We ran r2SCAN meta-GGA on Ce1 S3 Sc1 (#62) and found that its nearest-neighbour Sc–S distance is 2.54 Å and its nearest-neighbour Ce–S distance is 2.83 Å.

When gamma-Ti3O5 (C2/c) is calculated with r2SCAN+U, the nearest-neighbour Ti–O distance is 1.89 Å.

We ran r2SCAN meta-GGA on MnPdPt2 (I4/mmm) and found that its nearest-neighbour Mn–Pd distance is 2.75 Å and its minimum Pt–Pt interatomic distance is 2.75 Å.

When Ba4 Nb25 O40 (#10) is calculated with r2SCAN meta-GGA, the nearest-neighbour Nb–O distance is 1.95 Å and the nearest-neighbour Ba–O distance is 2.84 Å.